{"formula": "titanium copper antimonide Ti₂CuSb₃", "sg": "P4̄m2", "xc": "r2SCAN meta-GGA", "spin polarization at the Fermi level [%]": 15}
{"formula": "a-Al₁₉.₅Hf₁₀.₂Sc₆Si₁.₉O₆₂.₄", "xc": "r²SCAN+rVV10", "remark": "a learned potential made the glass", "density [g/cm^3]": 5.331, "modulus of elasticity [GPa]": 144, "mean cation coordination number": 5.30, "average bond distance [angstrom]": 1.960, "formation energy per atom (E_form) [eV per atom]": -3.44}
{"formula": "Ba₂Mg₄Sn₃Bi intermetallic", "sg": "P4̄m2", "xc": "r2SCAN meta-GGA", "450 nm reflectance [%]": 56, "550 nm reflectance [%]": 51, "633 nm reflectance [%]": 44, "650 nm reflectance [%]": 43}
{"formula": "ZnTe", "sg": "F-43m", "case": "vacancy of Zn next to interstitial H", "xc": "r2SCAN meta-GGA", "remark": "v_Zn–H_i(-3) is lower with its parts further apart", "(-1/-3) level relative to the valence band maximum [eV]": 1.83}
{"formula": "beta-zinc diphosphide", "xc": "r2SCAN meta-GGA", "heat capacity per unit mass at 300 K [kJ/(kg K)]": 0.506}
{"formula": "Y₂SiO₅(001)–V(110) interface", "xc": "r²SCAN+rVV10", "remark": "this method failed a lab check: a work of adhesion's change between two substrates", "ideal work of separation (W_sep) [J/m²]": 1.64, "interfacial work of adhesion (bounded above by 2γ of the metal) [J/m²]": 1.64, "contact angle [deg]": 116}
{"formula": "Mg2RuPt9", "sg": "P4/mmm", "xc": "r2SCAN meta-GGA", "mean atomic volume [Å³/atom]": 15}
{"formula": "P63/mmc Ti2AlC(0001) on Pmn21 Cu2HgSiS4(010)", "xc": "r²SCAN+rVV10", "shortest distance across the interface [angstrom]": 2.33, "interface dipole Δ [eV]": -0.07}
{"formula": "α-silicon nitride", "case": "interstitial Ta", "xc": "DD-RSH-CAM", "remark": "further charges may be stable", "(+4/+3) level relative to the valence band maximum [eV]": 0.31, "(+4/+3) level's depth below the conduction band minimum [eV]": 6.99, "(+3/+2) level relative to the valence band maximum [eV]": 2.71, "(+3/+2) level's depth below the conduction band minimum [eV]": 4.58, "(+2/+1) level relative to the valence band maximum [eV]": 3.44, "(+2/+1) level's depth below the conduction band minimum [eV]": 3.86}
{"formula": "Co₃Ni intermetallic", "sg": "P6̄m2", "case": "(0001)-plane biaxial strain: -0.5%", "xc": "GGA-PBEsol", "mean atomic volume [Å³/atom]": 10}
{"formula": "SnMnCu₂OSe₃", "sg": "Cm", "xc": "r2SCAN meta-GGA", "D(E) averaged from about 0.2 eV below to about 0.2 eV above EF [states/eV per atom]": 0.087, "spin polarization P close to the Fermi level [%]": 70.44, "largest atomic spin magnetic moment [Bohr magnetons]": 4.072}
{"formula": "C13H15NO4", "sg": "P-1", "xc": "r²SCAN+rVV10", "energy above the convex hull [meV per atom]": 271, "cohesive energy Ec [eV per atom]": 4.79, "density [g/cm^3]": 1.43}
{"formula": "hafnium zirconium germanide Hf₂Zr₃Ge₅", "sg": "I4/mmm", "xc": "r2SCAN meta-GGA", "mean atomic volume [Å³/atom]": 20}
{"formula": "filled skutterudite Fe₄PrP₁₂", "xc": "B3LYP", "E_f [eV per atom]": -0.3}
{"formula": "C₁₂H₁₆AgBF₄N₄O₂", "sg": "P4̄", "xc": "r²SCAN+rVV10 and r²SCAN", "Raman shift of the strongest line [cm⁻¹]": 2330, "percent area of the most intense Raman band": 17, "scattering efficiency of the most intense Raman band [×10⁻⁹ per cm per sr]": 98, "total Raman scattering efficiency [×10⁻⁹ per cm per sr]": 590, "directionally averaged high-frequency permittivity": 2.37}
{"formula": "PbC₂O₄ (lead oxalate)", "sg": "P1̄", "xc": "r²SCAN with spin–orbit coupling", "SOC-induced valence-band spin splitting [meV]": 0.00, "k-linear spin-splitting coefficient of the valence band [eV Å]": 0.00, "energy separation of the spin-split conduction bands [meV]": 0.00, "spin-splitting coefficient α for conduction electrons [eV Å]": 0.00}
{"formula": "PtSr₈Si₂O₁₄", "sg": "C2", "xc": "r2SCAN meta-GGA", "stiffness coefficient c46 [GPa]": 4.0}
{"formula": "Ru₄Rh₃Pt₂ intermetallic", "sg": "C2/m", "xc": "r2SCAN meta-GGA", "mean atomic volume [Å³/atom]": 14}
{"formula": "AgAu8Ge2", "sg": "C2/m", "xc": "r2SCAN meta-GGA", "mean Ag Bader volume [Å^3]": 15.4, "mean Au Bader volume [Å^3]": 19.2, "mean Ge Bader volume [Å^3]": 15.9}
{"formula": "La₅CuBi₃ intermetallic", "sg": "P6₃/mcm", "xc": "r²SCAN+rVV10", "maximum phonon wavenumber [cm⁻¹]": 129, "centroid of the phonon DOS [cm⁻¹]": 84, "Debye temp. (from avg. phonon frequency) [K]": 161, "largest phonon band gap [cm⁻¹]": 0, "vibrational zero-point energy [meV per atom]": 15.6, "constant-volume specific heat (Cv, 298 K) [kJ/(kg K)]": 0.160}
{"formula": "CuTb₂B₈O₁₆", "sg": "P2₁/c", "xc": "r²SCAN+U", "net non-4f magnetic moment [μB per formula unit]": 1, "non-4f contribution to the magnetisation [T]": 0.044}
{"formula": "a-Hf₁₆Zr₁₀.₃Ta₃.₇Al₃.₃O₆₆.₇", "xc": "r²SCAN+rVV10", "remark": "a learned potential made the glass", "density [g/cm^3]": 7.538, "modulus of elasticity [GPa]": 130.450, "mean cation coordination number": 6.160, "average bond distance [angstrom]": 2.078, "formation energy per atom (E_form) [eV per atom]": -3.567}
{"formula": "calcium manganese germanide CaMn₆Ge₆", "sg": "P6/mmm", "xc": "r2SCAN meta-GGA", "mean Ca Bader volume [Å^3]": 11.9, "mean Mn Bader volume [Å^3]": 12.0, "mean Ge Bader volume [Å^3]": 17.8}
{"formula": "F (fluorine)", "sg": "C2/m", "case": "under an applied pressure of 4.5 GPa", "xc": "optB86b-vdW", "theoretical minimum vertical band gap [eV]": 1.750}